Task: estimate the r²SCAN+rVV10 result for Rb2PuHCl6 (space group No. 2).
Answer: unit cell volume (10 atoms) 291.2 Å³